Computed values

Na2ZnTiO4 (Pc) | DFT-r2SCAN | unit cell volume (Z = 2) 219.2 Å³ | volume per atom 13.70 Å³
beryllium chloride (BeCl₂) (I4̄3m, #217) | r2SCAN0 | volume of the conventional unit cell 7921 Å³ | number of atoms in the cell 108 | volume per atom 73.34 Å³
PtMo (Pmma, #51) | TM | cell volume V 60.00 Å³ | number of formula units Z 2
Fe6GaAl5 (Cmmm) | DFT-r2SCAN | conventional cell volume 306.7 Å³ | number of atoms in the cell 24 | volume per atom 12.78 Å³
TiDy₁₀Si₉O₃₄ (Cm, #8) | DFT-r2SCAN | unit cell volume 1442 Å³ | number of atoms in the cell 108
Al₃Ta₅ (C2/m, #12) | DFT-r2SCAN | unit-cell volume (32 atoms) 542.1 Å³
Ni₉W₃Sm (Imm2, #44) | DFT-PBE | unit cell volume 346.1 Å³ | number of atoms in the cell 26
Ta₃Sb₄ (C2/m, #12) | r2SCAN+rVV10 | cell volume V (42 atoms) 924.4 Å³
H₂HgF₄ (C2/m, #12) | optB88-vdW | unit cell volume 156.7 Å³ | number of formula units Z 2
tantalum pentoxide (Ta₂O₅) (I4₁/amd, #141) | DFT-PBEsol | cell volume (Z = 4) 385.8 Å³
SnHf₃O₈ (P2, #3) | DFT-r2SCAN | unit-cell volume 145.9 Å³ | number of formula units Z 1
molybdenum pentafluoride (MoF₅) (C2/c, #15) | r2SCAN+U+rVV10 | cell volume 325.9 Å³ | number of formula units Z 4 | volume per atom 13.58 Å³
CaMg7O2F12 (Pm) | DFT-PBEsol | cell volume V (22 atoms) 239.7 Å³ | volume per atom 10.90 Å³
Zr₄Hf₂KAs₃Te₆ (Cm, #8) | DFT-r2SCAN | unit cell volume 972.8 Å³ | number of formula units Z 2
MgY₃ONSe₃ (P2₁/m, #11) | r2SCAN+rVV10 | conventional cell volume (Z = 2) 364.1 Å³ | volume per atom 20.23 Å³
Ni₃Pd₃GeSi₂ (Pm, #6) | DFT-PBEsol | volume of the unit cell (9 atoms) 114.6 Å³
SrHfO3 (Pnma) | PET-OMat-S (machine-learned potential) | unit cell volume 277.2 Å³ | number of formula units Z 4
cubic titanium trialuminide | DFT-PBEsol | unit-cell volume 61.73 Å³ | number of atoms in the cell 4 | volume per atom 15.43 Å³
PbSn₂TeO₄Br₂ (Amm2, #38) | DFT-r2SCAN | unit cell volume 398.1 Å³ | number of atoms in the cell 20
GaPdCaBa (R3m, #160) | PET-OMAD-S (machine-learned potential) | volume of the conventional unit cell (hexagonal axes, Z = 3) 383.6 Å³
SrLiP (P6₃/mmc, #194) | DFT-r2SCAN | conventional cell volume 133.3 Å³ | number of atoms in the cell 6 | volume per atom 22.21 Å³
La2YbH8 (Immm) | DFT-r2SCAN | unit-cell volume (22 atoms) 249.5 Å³
Al₃ScC₃ (P6₃/mmc, #194) | MACE-MPA-0 (machine-learned potential) | unit cell volume 162.4 Å³ | number of atoms in the cell 14
AuInBi (P63mc) | DFT-r2SCAN | unit-cell volume (Z = 2) 160.4 Å³
rock-salt SrO (Fm-3m) | PET-MAD-S 1.6 (machine-learned potential) | cell volume 137.8 Å³ | number of formula units Z 4
magnesium germanium arsenide (MgGeAs₂) (R3̄m, #166) | DFT-PBEsol | conventional cell volume (hexagonal axes) 236.7 Å³ | number of formula units Z 3
ZrInF₇ (P2₁, #4) | r2SCAN+rVV10 | volume of the conventional unit cell (Z = 2) 246.8 Å³ | volume per atom 13.71 Å³
ZrHf₂SiO₈ (Pmm2, #25) | DFT-PBE | cell volume V (Z = 1) 130.5 Å³ | volume per atom 10.88 Å³
CoNiCu4 (P2/m) | EAM (force field) | volume of the unit cell (Z = 1) 69.34 Å³ | volume per atom 11.56 Å³
ordered PbSe₀.₆Te₀.₄ (R3m, #160) | DFT-HSE06 | unit-cell volume (hexagonal axes) 1245 Å³ | number of atoms in the cell 30 | volume per atom 41.49 Å³
SrCoOS (Pmmm) | revPBE | cell volume V (4 atoms) 75.45 Å³
pyrite-type palladium disulfide | DFT-PBEsol | cell volume 200.8 Å³ | number of formula units Z 4